First-principles data

| Formula | Symmetry | System | Functional | Result |
|---|---|---|---|---|
| TiNb5C4 | C2/m | - | r2SCAN+DMFT at 600 K with a fixed double counting, paramagnetic | energy gap from paramagnetic DMFT 0.0 eV; DMFT mass enhancement 1.09; electronic specific heat coefficient γ per formula unit from dynamical mean-field theory 10.7 mJ/(mol K²); instantaneous local moment from dynamical mean-field theory 1.683 Bohr magnetons; DMFT persistent local moment 0.10 Bohr magnetons |
| BiFeZr | F-43m | double counting: fixed, bands: pbesol, kelvin: 600 | PBEsol+DMFT at 600 K with a fixed double counting, paramagnetic | energy gap from paramagnetic DMFT 0.0 eV; DMFT mass enhancement 2.43; electronic specific heat coefficient γ per formula unit from dynamical mean-field theory 33.5 mJ/(mol K²); DMFT long-time local moment along one axis in the paramagnetic state, maximum over sites 1.06 Bohr magnetons; largest instantaneous local magnetic moment along one axis from DMFT 1.89 Bohr magnetons |
| V8La4Ba3KO24 | P4/mmm | double counting: following, bands: r2scan, kelvin: 600 | r2SCAN+DMFT at 600 K, paramagnetic | energy gap from paramagnetic DMFT 0.0 eV; DMFT long-time local moment along one axis in the paramagnetic state, maximum over sites 0.82 Bohr magnetons; largest instantaneous local magnetic moment along one axis from DMFT 1.69 Bohr magnetons |
| CrVC | P21212 | - | PBEsol+DMFT at 600 K with a fixed double counting, paramagnetic | energy gap from paramagnetic DMFT 0.0 eV; DMFT mass enhancement 1.28; electronic specific heat coefficient γ per formula unit from dynamical mean-field theory 5.6 mJ/(mol K²); largest instantaneous local magnetic moment along one axis from DMFT 1.95 Bohr magnetons; DMFT long-time local moment along one axis in the paramagnetic state, maximum over sites 0.20 Bohr magnetons |
| Al13Fe2Nb5 | I4/m | double counting: fixed, bands: r2scan, kelvin: 600 | r2SCAN+DMFT at 600 K with a fixed double counting, paramagnetic | energy gap from paramagnetic DMFT 0.0 eV; DMFT long-time local moment along one axis in the paramagnetic state, maximum over sites 1.70 Bohr magnetons; largest instantaneous local magnetic moment along one axis from DMFT 2.25 Bohr magnetons |
| GaZnMn | P63/mmc | double counting: fixed, bands: pbesol, kelvin: 600 | PBEsol+DMFT at 600 K with a fixed double counting, paramagnetic | energy gap from paramagnetic DMFT 0.0 eV; DMFT long-time local moment along one axis in the paramagnetic state, maximum over sites 3.11 Bohr magnetons; largest instantaneous local magnetic moment along one axis from DMFT 3.35 Bohr magnetons |
| Al4MnC4 | P63/mmc | double counting: fixed, bands: r2scan, kelvin: 600 | r2SCAN+DMFT at 600 K with a fixed double counting, paramagnetic | energy gap from paramagnetic DMFT 0.0 eV; DMFT mass enhancement 1.43; electronic specific heat coefficient γ per formula unit from dynamical mean-field theory 7.8 mJ/(mol K²); DMFT long-time local moment along one axis in the paramagnetic state, maximum over sites 0.49 Bohr magnetons; largest instantaneous local magnetic moment along one axis from DMFT 2.00 Bohr magnetons |
| FeRh2Cd | Fm-3m | double counting: fixed, bands: pbesol, kelvin: 600 | PBEsol+DMFT at 600 K with a fixed double counting, paramagnetic | energy gap from paramagnetic DMFT 0.0 eV; DMFT long-time local moment along one axis in the paramagnetic state, maximum over sites 3.01 Bohr magnetons; largest instantaneous local magnetic moment along one axis from DMFT 3.14 Bohr magnetons |
| V2CS2 | R-3m | double counting: fixed, bands: r2scan, kelvin: 600 | r2SCAN+DMFT at 600 K with a fixed double counting, paramagnetic | energy gap from paramagnetic DMFT 0.0 eV; DMFT mass enhancement 1.18; electronic specific heat coefficient γ per formula unit from dynamical mean-field theory 2.9 mJ/(mol K²); DMFT long-time local moment along one axis in the paramagnetic state, maximum over sites 0.10 Bohr magnetons; largest instantaneous local magnetic moment along one axis from DMFT 1.73 Bohr magnetons |
| CrW7 | Im-3m | double counting: fixed, bands: r2scan, kelvin: 600 | r2SCAN+DMFT at 600 K with a fixed double counting, paramagnetic | energy gap from paramagnetic DMFT 0.0 eV; DMFT mass enhancement 1.07; electronic specific heat coefficient γ per formula unit from dynamical mean-field theory 9.8 mJ/(mol K²); DMFT long-time local moment along one axis in the paramagnetic state, maximum over sites 0.16 Bohr magnetons; largest instantaneous local magnetic moment along one axis from DMFT 1.81 Bohr magnetons |
| Cu5Co13Y6 | R-3m | double counting: fixed, bands: r2scan, kelvin: 600 | r2SCAN+DMFT at 600 K with a fixed double counting, paramagnetic | energy gap from paramagnetic DMFT 0.0 eV; DMFT long-time local moment along one axis in the paramagnetic state, maximum over sites 0.47 Bohr magnetons; largest instantaneous local magnetic moment along one axis from DMFT 1.45 Bohr magnetons |
| Co4Sn | I4/m | double counting: fixed, bands: r2scan, kelvin: 600 | r2SCAN+DMFT at 600 K with a fixed double counting, paramagnetic | energy gap from paramagnetic DMFT 0.0 eV; DMFT long-time local moment along one axis in the paramagnetic state, maximum over sites 0.52 Bohr magnetons; largest instantaneous local magnetic moment along one axis from DMFT 1.50 Bohr magnetons |
| SnInCo | Pnma | - | PBEsol+DMFT at 600 K with a fixed double counting, paramagnetic | energy gap from paramagnetic DMFT 0.0 eV; DMFT mass enhancement 1.39; electronic specific heat coefficient γ per formula unit from dynamical mean-field theory 7.9 mJ/(mol K²); largest instantaneous local magnetic moment along one axis from DMFT 1.39 Bohr magnetons; DMFT long-time local moment along one axis in the paramagnetic state, maximum over sites 0.22 Bohr magnetons |
| Fe23Mg6 | Fm-3m | - | r2SCAN+DMFT at 600 K with a fixed double counting, paramagnetic | energy gap from paramagnetic DMFT 0.0 eV; largest instantaneous local magnetic moment along one axis from DMFT 2.25 Bohr magnetons; DMFT long-time local moment along one axis in the paramagnetic state, maximum over sites 1.63 Bohr magnetons |
| CoFeTiGe | F-43m | double counting: fixed, bands: r2scan, kelvin: 600 | r2SCAN+DMFT at 600 K with a fixed double counting, paramagnetic | energy gap from paramagnetic DMFT 0.0 eV; DMFT long-time local moment along one axis in the paramagnetic state, maximum over sites 0.66 Bohr magnetons; largest instantaneous local magnetic moment along one axis from DMFT 1.73 Bohr magnetons |
| TiW | Cmmm | - | r2SCAN+DMFT at 600 K with a fixed double counting, paramagnetic | energy gap from paramagnetic DMFT 0.0 eV; DMFT mass enhancement 1.13; electronic specific heat coefficient γ per formula unit from dynamical mean-field theory 7.4 mJ/(mol K²); instantaneous local moment from dynamical mean-field theory 1.6 Bohr magnetons; DMFT persistent local moment 0.19 Bohr magnetons |
| Ga8Fe4Sc | I4/mmm | double counting: fixed, bands: r2scan, kelvin: 600 | r2SCAN+DMFT at 600 K with a fixed double counting, paramagnetic | energy gap from paramagnetic DMFT 0.0 eV; DMFT long-time local moment along one axis in the paramagnetic state, maximum over sites 1.16 Bohr magnetons; largest instantaneous local magnetic moment along one axis from DMFT 2.01 Bohr magnetons |
| La3Rh4Zn4 | Immm | - | r2SCAN+DMFT at 600 K with a fixed double counting, paramagnetic | energy gap from paramagnetic DMFT 0.0 eV; DMFT mass enhancement 1.04; electronic specific heat coefficient γ per formula unit from dynamical mean-field theory 10.9 mJ/(mol K²); largest instantaneous local magnetic moment along one axis from DMFT 1.10 Bohr magnetons; DMFT long-time local moment along one axis in the paramagnetic state, maximum over sites 0.03 Bohr magnetons |
| Mn5Ga | Cmmm | - | r2SCAN+DMFT at 600 K with a fixed double counting, paramagnetic | energy gap from paramagnetic DMFT 0.0 eV; largest instantaneous local magnetic moment along one axis from DMFT 3.43 Bohr magnetons; DMFT long-time local moment along one axis in the paramagnetic state, maximum over sites 3.15 Bohr magnetons |
| AlCo2Y2 | Immm | - | r2SCAN+DMFT at 600 K with a fixed double counting, paramagnetic | energy gap from paramagnetic DMFT 0.0 eV |
| Mn3Th2LaC6 | Amm2 | double counting: fixed, bands: r2scan, kelvin: 600 | r2SCAN+DMFT at 600 K with a fixed double counting, paramagnetic | energy gap from paramagnetic DMFT 0.0 eV; DMFT long-time local moment along one axis in the paramagnetic state, maximum over sites 1.31 Bohr magnetons; largest instantaneous local magnetic moment along one axis from DMFT 2.29 Bohr magnetons |
| Ti6GeN | R-3m | - | PBEsol+DMFT at 600 K with a fixed double counting, paramagnetic | energy gap from paramagnetic DMFT 0.0 eV; DMFT mass enhancement 1.21; electronic specific heat coefficient γ per formula unit from dynamical mean-field theory 10.9 mJ/(mol K²); largest instantaneous local magnetic moment along one axis from DMFT 1.62 Bohr magnetons; DMFT long-time local moment along one axis in the paramagnetic state, maximum over sites 0.12 Bohr magnetons |
| Al5Co6Si | Cmmm | - | r2SCAN+DMFT at 600 K with a fixed double counting, paramagnetic | energy gap from paramagnetic DMFT 0.0 eV; DMFT mass enhancement 1.47; electronic specific heat coefficient γ per formula unit from dynamical mean-field theory 32.1 mJ/(mol K²); largest instantaneous local magnetic moment along one axis from DMFT 1.29 Bohr magnetons; DMFT long-time local moment along one axis in the paramagnetic state, maximum over sites 0.20 Bohr magnetons |
| VO (vanadium monoxide) | Pm-3m | u: 6.1, double counting: following, bands: r2scan, kelvin: 600 | r2SCAN+DMFT at 600 K with U = 6.1 eV, paramagnetic | energy gap from paramagnetic DMFT 0.0 eV; DMFT long-time local moment along one axis in the paramagnetic state, maximum over sites 0.35 Bohr magnetons; largest instantaneous local magnetic moment along one axis from DMFT 1.76 Bohr magnetons |